| compound | symmetry | theory | cell volume V [Å³] | number of formula units Z |
|---|---|---|---|---|
| YLa | P4/mmm, no. 123 | PET-OMAD-S (machine-learned potential) | 65.13 | 1 |